First-principles data

Task: estimate the r²SCAN with HSE06 band edges result for a film of Ti2Ga on 6H-SiC(0001) (remark: this method failed its lab check).
Answer: ΦBn 0.79 eV and ΦBp 2.11 eV

Q: What does r²SCAN+rVV10 with HSE06 band edges give for the WC(10-10)/BaPbO3(121) contact (remark: this method failed a lab check: a barrier's change between two metals on one substrate)?
A: The ΦBn is -1.03 eV and the ΦBp is 1.55 eV.

Q: What does r²SCAN with HSE06 band edges give for a film of Pt3Zn on AlN(0001) (remark: this method failed its lab check)?
A: The ΦBn is 3.27 eV and the ΦBp is 2.34 eV.

Q: What does r²SCAN+rVV10 with HSE06 band edges give for the ZrN(100)–phosphorene monolayer interface (remark: this method failed a lab check: a barrier's change between two contacts, against spectra)?
A: The ΦBn is 0.128 eV and the ΦBp is 1.389 eV.

Q: What does r²SCAN+rVV10 with HSE06 band edges give for the Al(100)/triclinic HfZrO4(110) [baddeleyite (110)] contact, coincidence cell 4 (remark: this method failed a lab check: a barrier's change between two metals on one substrate)?
A: The ΦBn is 1.10 eV and the ΦBp is 4.27 eV.

Q: What does r²SCAN+rVV10 with HSE06 band edges give for the Ag(110)/CuGaTe2(110) contact (remark: this method failed a lab check: a barrier's change between two metals on one substrate)?
A: The ΦBn is 0.757 eV and the ΦBp is 0.443 eV.

Q: What does r²SCAN+rVV10 with HSE06 band edges give for the Y4C5(010)/InP(110) contact (remark: this method failed a lab check: a barrier's change between two metals on one substrate)?
A: The ΦBn is 0.306 eV and the ΦBp is 1.08 eV.

Measurements on ZrN on GaAs find a Schottky barrier for electrons of 0.92 eV (n-type, after 900 C 10 s anneal, I-V).
Task: estimate the r²SCAN with HSE06 band edges result for a film of ZrN on GaAs(001) (remark: this method failed a lab check: a barrier's change between two contacts on one III–V crystal; this method failed a lab check: a barrier's change between two nitrides or other such compounds on Si or Ge).
Answer: ΦBn 0.539 eV and ΦBp 0.686 eV